Q: What does r²SCAN give for Ag2SO4 (I-42m)?
A: The average electron effective mass is 0.50 m_e.